Simulation summary

With r²SCAN, we obtain for cubic BAs in F-43m (on the r2SCAN+rVV10 structure) (remark: of the electrons alone, at long wavelengths) a n of 3.05 and a n_max − n_min of 0.000. Experiment gives BAs (F-43m) a refractive index of 3.04 (zincblende, at 908 nm).

Calculations on BaWO3F2 in Pm, no. 6 with r2SCAN, of the electrons alone, at long wavelengths yield a n of 1.731 and a n_max − n_min of 0.231.